First-principles data

r²SCAN + spin-orbit coupling run on Rh2O3(II)-type In₂O₃, conduction-band electrons finished: thermopower S with 1e+18 carriers/cm³ at 900 K = -418 uV/K, thermopower S with 1e+19 carriers/cm³ at 900 K = -227 uV/K, thermopower S with 1e+20 carriers/cm³ at 900 K = -81 uV/K
r²SCAN+rVV10 run on Rb3Pu2ZrSe6 (C2/m) finished: bulk resistivity times mean free path along the axis where the product is largest = 535 ×10⁻¹⁶ Ω m², current spin polarisation P = 100 %
r2SCAN run on Hf2TiCu4Si4 (Immm) finished: DOS at E_F = 0.44 per eV per atom
r²SCAN+rVV10 run on Ta₂IrTe₆ (tantalum iridium telluride) (C2/m, no. 12) finished: enthalpy of formation = -0.3 eV atom⁻¹
r2SCAN run on γ-Si₃N₄, for T = 300 K finished: Λ_median of heat-carrying phonons = 240 nm, median speed of heat-carrying phonons = 8.2 km/s, median phonon scattering time for heat-carrying modes = 28 ps
r2SCAN run on CaBi(BO₃)₂ (R3̄, no. 148), for T = 600 K finished: phonon frequency below which 50% of the heat is carried for a grain size of 100 nm = 68 1/cm, phonon frequency below which 90% of the heat is carried for a grain size of 100 nm = 198 1/cm
r2SCAN run on Sc3RhIn2AlGe2 (Amm2) finished: single-crystal elastic constant C44 = 59.1 GPa, single-crystal elastic constant C55 = 79.4 GPa, single-crystal elastic constant C66 = 77.1 GPa
r2SCAN run on intermetallic V₆CrFe₂ (P3̄m1, no. 164) finished: wavelength of the dip in reflectivity = 440 nm, reflectance at the dip = 57 %
r²SCAN+rVV10 with HSE06 band edges run on monolayer ZrS3 on W(110) (remark: the sheet didn't stay whole; this method failed a lab check: a barrier's change between two contacts, against spectra) finished: φ_Bn = 0.04 eV, φ_Bp = 1.984 eV
r²SCAN+rVV10 run on orthorhombic Bi₂MoO₆(100) with a face-centered cubic Pd(100) overlayer finished: minimum distance across the interface d_min = 2.06 Å, interface dipole = 0.0739 eV
r2SCAN run on BaPd2In (Pmmn) finished: EFG V_zz (Ba) = -11.3 ×10²¹ V/m², electric field gradient asymmetry η at the barium nucleus = 0.35, magnitude of the Ba quadrupole coupling constant = 64.7 MHz, highest-frequency Ba NQR line = 33.0 MHz, EFG V_zz (Pd) = 9.28 ×10²¹ V/m², electric field gradient asymmetry η at the palladium nucleus = 0.18
r2SCAN run on ScZr₂Ti₃N₆ (scandium zirconium titanium nitride) (C2/m, no. 12) finished: imaginary part of the interband dielectric function at 3 eV = 2.2, imaginary part of the interband dielectric function at 5 eV = 6.7
HSE06 run on CdBeSe₂ (cadmium beryllium selenide) (Pna2₁, no. 33), Be vacancy (remark: further charges may be stable) finished: (-2/0) level relative to the valence band maximum = 1.02 eV, (-2/0) level's depth below the conduction band minimum = 1.80 eV
LDA run on MgGeZn₂S₄ (Pmm2, no. 25) finished: enthalpy of formation = -0.7 eV atom⁻¹
rVV10 run on NiPtO4 (P-3m1), -1% uniaxial strain along [0001] finished: volume = 11 Å3/atom
HSE06+D3 run on Cl3F (Cmc21), at 8 GPa finished: lowest q = 0 optical phonon frequency ν_opt (minus sign if imaginary) = -30.46 1/cm